DFT results

| compound | symmetry | theory | result |
|---|---|---|---|
| AcAgF₄ | P4/mmm, #123 | r²SCAN shifted to the HSE06 gap | no(589 nm) 1.59; n (E ∥ c, λ = 589 nm) 1.58 |
| NaUBr6 | C2 | r²SCAN+U shifted to the HSE06 gap | RI at 589 nm (vibration direction 5° from a) 1.99; n (E ∥ b, λ = 589 nm) 2.00; n (λ = 589 nm, E nearly ⊥ ab) 2.00 |
| C₇H₅I₂O₂Re | C2/m, #12 | r²SCAN+rVV10 shifted to the HSE06 gap | n (E ∥ b, λ = 589 nm) 2.03; principal refractive index at 589 nm (axis close to the bc-plane normal) 2.07; n (λ = 589 nm, E at 9° to c) 2.23 |
| Cs₂MoSe₄ | Pnma, #62 | r²SCAN+rVV10 shifted to the HSE06 gap | a-axis refractive index at 589 nm 3.22; n (E ∥ b, λ = 589 nm) 3.41; n (E ∥ c, λ = 589 nm) 3.41 |
| C₁₀H₁₆O | P2₁, #4 | r²SCAN+rVV10 shifted to the HSE06 gap | RI at 589 nm (vibration direction 3° from a) 1.61; n (E ∥ b, λ = 589 nm) 1.63; n (λ = 589 nm, E nearly ⊥ ab) 1.63 |
| Ba3Se4I2 | C2/c | r²SCAN+rVV10 shifted to the HSE06 gap | RI at 589 nm (vibration direction 36° from a) 2.21; n (E ∥ b, λ = 589 nm) 2.44; n (λ = 589 nm, E at 49° to c) 2.55 |
| Sr₂NbMoO₆ | P2₁/c, #14 | r²SCAN+U shifted to the HSE06 gap | n (E ∥ b, λ = 589 nm) 2.77; a-axis refractive index at 589 nm 2.78; refractive index n for 589 nm light polarised normal to (001) 2.87 |
| NaHg₂OsO₄ | I4̄m2, #119 | r²SCAN+rVV10 shifted to the HSE06 gap | no(589 nm) 2.08; n (E ∥ c, λ = 589 nm) 2.31 |
| Ba3BiRu2O9 | C2/c | r²SCAN shifted to the HSE06 gap | n (E ∥ b, λ = 589 nm) 2.38; principal refractive index at 589 nm (axis close to the bc-plane normal) 2.42; n (λ = 589 nm, E at 7° to c) 2.93 |
| MgBe₂Te₃ | Cc, #9 | r²SCAN+rVV10 shifted to the HSE06 gap | n (λ = 589 nm, E at 12° to c) 2.64; n (E ∥ b, λ = 589 nm) 2.65; RI at 589 nm (vibration direction 31° from a) 2.66 |
| GdCu2O4 | I41/a | r²SCAN shifted to the HSE06 gap | no(589 nm) 3.33; n (E ∥ c, λ = 589 nm) 4.10 |
| PbCrSeO₆ | C2, #5 | r²SCAN shifted to the HSE06 gap | n (λ = 589 nm, E at 32° to c) 2.27; RI at 589 nm (vibration direction 29° from a) 2.46; refractive index n at 15° from [010] (λ = 589 nm) 2.46 |
| SrAlO(BO3) | Pccn | r²SCAN shifted to the HSE06 gap | a-axis refractive index at 589 nm 1.60; n (E ∥ b, λ = 589 nm) 1.57; n (E ∥ c, λ = 589 nm) 1.61 |
| CrI₂ | C2/m, #12 | r²SCAN+U+rVV10 shifted to the HSE06 gap | n (λ = 589 nm, E at 18° to c) 2.12; RI at 589 nm (vibration direction 44° from a) 2.31; n (E ∥ b, λ = 589 nm) 2.37 |
| Bi₂SbS₄I | C2/m, #12 | r²SCAN+rVV10 shifted to the HSE06 gap | n (λ = 589 nm, E at 11° to c) 4.06; n (E ∥ b, λ = 589 nm) 4.88; RI at 589 nm (vibration direction 13° from a) 4.86 |
| LiSr₂US₅ | Cmc2₁, #36 | r²SCAN shifted to the HSE06 gap | a-axis refractive index at 589 nm 2.56; n (E ∥ b, λ = 589 nm) 2.66; n (E ∥ c, λ = 589 nm) 2.37 |